CaHf2Ni9 (R-3m) / DFT (r2SCAN) / energy above hull: 67 meV/atom / cohesive energy: 5.03 eV/atom / states at Fermi level: 0.78 per eV per atom / unenhanced Sommerfeld coefficient: 22.2 mJ/(mol K²) / density: 9.66 g/cm³ / formation energy with spin-orbit coupling: -0.307 eV/atom
NbWC2 (Pmm2), superlattice with a 1 + 1 repeat / PBEsol+DMFT / electronic heat capacity coefficient γ: 6.544 mJ/(mol K²)
Zr2TiGa2 (P4/mbm) / PBEsol+DMFT / electronic heat capacity coefficient γ: 24.345 mJ/(mol K²)
PbF4 (I4/mmm) / r2SCAN+rVV10 / vibrational entropy (50 K): 18.5 J/(mol K) / vibrational entropy (100 K): 54.0 J/(mol K) / vibrational entropy (200 K): 110.5 J/(mol K) / vibrational entropy (298 K): 151.0 J/(mol K) / vibrational entropy (600 K): 231.5 J/(mol K) / vibrational entropy (1000 K): 293.5 J/(mol K)
SnN2 (Pa-3) / PET-OMAD-S (machine-learned potential) / lowest optical phonon at the zone centre (negative if imaginary): 147.5 cm⁻¹ / mean linear thermal expansion coefficient at 300 K: 5.781 10⁻⁶/K / mean Grüneisen parameter at 300 K: 1.305 / heat capacity at constant pressure at 300 K: 51.15 J/(mol K) / entropy at 298.15 K: 44.85 J/(mol K)
Ca2Mg5Ag3 (Cmc2_1) / DFT (r2SCAN) / energy above hull: 34 meV/atom / cohesive energy: 2.31 eV/atom / states at Fermi level: 0.49 per eV per atom / unenhanced Sommerfeld coefficient: 11.5 mJ/(mol K²) / density: 3.72 g/cm³
RhIr2Al8 (Immm) / DFT (r2SCAN) / energy above hull: 88 meV/atom / cohesive energy: 5.10 eV/atom / states at Fermi level: 0.22 per eV per atom / unenhanced Sommerfeld coefficient: 5.6 mJ/(mol K²) / density: 7.13 g/cm³ / formation energy with spin-orbit coupling: -0.689 eV/atom
B2 MgLa (Pm-3m) / DFT-PBEsol / mean linear thermal expansion coefficient at 300 K: 12.99 10⁻⁶/K / mean Grüneisen parameter at 300 K: 1.051 / heat capacity at constant pressure at 300 K: 49.98 J/(mol K) / entropy at 298.15 K: 82.54 J/(mol K) [lab value: standard entropy = 22.35 cal/(mol K) (298 K)]
RbErZnTe3 (Cmcm) / r2SCAN+rVV10 / isochoric heat capacity (50 K): 82.8 J/(mol K) / isochoric heat capacity (100 K): 124.8 J/(mol K) / isochoric heat capacity (200 K): 142.8 J/(mol K) / isochoric heat capacity (298 K): 146.4 J/(mol K) / isochoric heat capacity (600 K): 148.8 J/(mol K) / isochoric heat capacity (1000 K): 149.4 J/(mol K)
MnNiPdGa (F-43m) / DFT (r2SCAN) / energy above hull: 65 meV/atom / cohesive energy: 4.14 eV/atom / states at Fermi level: 0.57 per eV per atom / unenhanced Sommerfeld coefficient: 5.40 mJ/(mol K²) / density: 8.98 g/cm³
TiCoAl2 (R-3m), (11-20) face, 6.9 Å thick film / PBEsol+DMFT / electronic heat capacity coefficient γ: 28.952 mJ/(mol K²)
Y2HfRh5Ga2 (P4/mbm) / DFT (r2SCAN) / energy above hull: 11 meV/atom / cohesive energy: 5.67 eV/atom / states at Fermi level: 0.34 per eV per atom / unenhanced Sommerfeld coefficient: 8.0 mJ/(mol K²) / density: 9.78 g/cm³ / formation energy with spin-orbit coupling: -0.923 eV/atom
Na3Ca2WO6 (C2/m) / r2SCAN+U / vibrational entropy (50 K): 12 J/(mol K) / vibrational entropy (100 K): 54 J/(mol K) / vibrational entropy (200 K): 158 J/(mol K) / vibrational entropy (298 K): 247 J/(mol K) / vibrational entropy (600 K): 433 J/(mol K) / vibrational entropy (1000 K): 581 J/(mol K)
Sr2AgAuP2 (P-6m2) / DFT (r2SCAN) / energy above hull: 2 meV/atom / cohesive energy: 3.74 eV/atom / states at Fermi level: 0.011 per eV per atom / unenhanced Sommerfeld coefficient: 0.18 mJ/(mol K²) / density: 6.46 g/cm³ / formation energy with spin-orbit coupling: -0.973 eV/atom
Sn5PSe4 (I4/mmm) / r2SCAN+rVV10 / energy above hull: 68 meV/atom / cohesive energy: 3.50 eV/atom / states at Fermi level: 0.27 per eV per atom / unenhanced Sommerfeld coefficient: 6.3 mJ/(mol K²) / density: 6.09 g/cm³ / formation energy with spin-orbit coupling: -0.319 eV/atom
BeCu2GeS4 (I-42m) / DFT-PBEsol / lowest optical phonon at the zone centre (negative if imaginary): 98.86 cm⁻¹ / mean linear thermal expansion coefficient at 300 K: 7.788 10⁻⁶/K / mean Grüneisen parameter at 300 K: 0.995 / heat capacity at constant pressure at 300 K: 173.28 J/(mol K) / entropy at 298.15 K: 208.96 J/(mol K)
YCu (Cmcm) / DFT (r2SCAN) / energy above hull: 11 meV/atom / cohesive energy: 4.24 eV/atom / states at Fermi level: 0.83 per eV per atom / unenhanced Sommerfeld coefficient: 3.90 mJ/(mol K²) / density: 5.88 g/cm³
Sr6GaRu2O12 (C2/m) / DFT (r2SCAN) / vibrational entropy (50 K): 34 J/(mol K) / vibrational entropy (100 K): 136 J/(mol K) / vibrational entropy (200 K): 340 J/(mol K) / vibrational entropy (298 K): 502 J/(mol K) / vibrational entropy (600 K): 834 J/(mol K) / vibrational entropy (1000 K): 1092 J/(mol K)
Li6LaPd2 (P4/mmm) / DFT (r2SCAN) / energy above hull: 6 meV/atom / cohesive energy: 2.71 eV/atom / states at Fermi level: 0.40 per eV per atom / unenhanced Sommerfeld coefficient: 8.46 mJ/(mol K²) / density: 3.69 g/cm³
Fe3Ni2Pd2 (Cmmm) / DFT (r2SCAN) / energy above hull: 97 meV/atom / cohesive energy: 4.53 eV/atom / states at Fermi level: 0.61 per eV per atom / unenhanced Sommerfeld coefficient: 10.08 mJ/(mol K²) / density: 9.25 g/cm³
NiCo2CuSn4 (C2/m) / PBEsol+DMFT / electronic heat capacity coefficient γ: 15.184 mJ/(mol K²)
Ga2SbP (P-4m2) / r2SCAN+rVV10 / vibrational entropy (50 K): 15.2 J/(mol K) / vibrational entropy (100 K): 43.6 J/(mol K) / vibrational entropy (200 K): 92.4 J/(mol K) / vibrational entropy (298 K): 127.6 J/(mol K) / vibrational entropy (600 K): 194.0 J/(mol K) / vibrational entropy (1000 K): 244.4 J/(mol K)
Mn3Cu (Pmmn), constrained to the Ni3Cu lattice / PBEsol+DMFT / electronic heat capacity coefficient γ: 26.420 mJ/(mol K²)
Ga12Al6Ge (R-3) / DFT (r2SCAN) / energy above hull: 122 meV/atom / cohesive energy: 3.01 eV/atom / states at Fermi level: 0.36 per eV per atom / unenhanced Sommerfeld coefficient: 16.1 mJ/(mol K²) / density: 4.98 g/cm³
Ag3Fe(CN)6 (P-31m) / DFT (r2SCAN) / isochoric heat capacity (50 K): 94 J/(mol K) / isochoric heat capacity (100 K): 160 J/(mol K) / isochoric heat capacity (200 K): 248 J/(mol K) / isochoric heat capacity (298 K): 291 J/(mol K) / isochoric heat capacity (600 K): 339 J/(mol K) / isochoric heat capacity (1000 K): 366 J/(mol K)
TiTaFeCo (F-43m) / PBEsol+DMFT / electronic heat capacity coefficient γ: 22.304 mJ/(mol K²)
MgHf2Co2Ir2Al (P-4m2) / DFT (r2SCAN) / energy above hull: 15 meV/atom / cohesive energy: 5.93 eV/atom / states at Fermi level: 0.27 per eV per atom / unenhanced Sommerfeld coefficient: 5.04 mJ/(mol K²) / density: 12.53 g/cm³ / formation energy with spin-orbit coupling: -0.716 eV/atom
RuSi (Pnma) / PBEsol+DMFT / electronic heat capacity coefficient γ: 3.836 mJ/(mol K²)
Li2CaHfF8 (I-4) / DFT (r2SCAN) / isochoric heat capacity (50 K): 34 J/(mol K) / isochoric heat capacity (100 K): 98 J/(mol K) / isochoric heat capacity (200 K): 200 J/(mol K) / isochoric heat capacity (298 K): 246 J/(mol K) / isochoric heat capacity (600 K): 284 J/(mol K) / isochoric heat capacity (1000 K): 294 J/(mol K)
Y2PdAl6Si4 (R-3m) / DFT (r2SCAN) / energy above hull: 0.0 meV/atom / cohesive energy: 4.54 eV/atom / states at Fermi level: 0.22 per eV per atom / unenhanced Sommerfeld coefficient: 6.6 mJ/(mol K²) / density: 3.67 g/cm³
AgZn2In (Cm) / DFT (r2SCAN) / energy above hull: 106 meV/atom / cohesive energy: 1.99 eV/atom / states at Fermi level: 0.27 per eV per atom / unenhanced Sommerfeld coefficient: 2.56 mJ/(mol K²) / density: 8.12 g/cm³
TbCoGa4Ge (P4/mmm) / PBEsol+DMFT at 600 K with a fixed double counting (remark: 4f levels left out) / magnetic ions' share of the states at the poorer edge of the gap by DMFT, taken as 0 if there is no gap or a wide band sets it: 0.00 % / electronic heat capacity coefficient by DMFT: 8.75 mJ/(mol K²)